When MgAlGaO4 (magnesium aluminum gallium oxide) in Cm, #8 is calculated with SevenNet-0 (machine-learned potential), the energy relative to the composition-weighted average of MgAl2O4 and MgGa2O4 in their R3m forms is -16.92 meV atom⁻¹.